Simulation summary

Within r2SCAN+rVV10, HgCd₂Te₃ (Cc) is found to have a net magnetic moment μ of 0.00 μB per atom.

Within r2SCAN+U, LiCuMnO₄ (Imma) is found to have a net magnetic moment μ of 0.14 μB per atom.

Within r2SCAN+rVV10, PtAsP (P2₁3) is found to have a net magnetic moment μ of 0.00 μB per atom.

Within r2SCAN, Mg2Sn3O8 (P4332) is found to have a net magnetic moment μ of 0.00 μB per atom.

Within r2SCAN, Zn₃MnSe₄ (I4̄2m) is found to have a net magnetic moment μ of 0.00 μB per atom.

Within r2SCAN, CuInSiSe₄ (I4̄) is found to have a net magnetic moment μ of 0.00 μB per atom.

Li₂PuSbSe₄ (P2/m) was studied in r2SCAN, where its net magnetic moment μ equals 0.00 μB per atom.

Within HSEsol, RhNi₃ (Pm3̄m) is found to have a net magnetic moment μ of 1.03 μB per atom.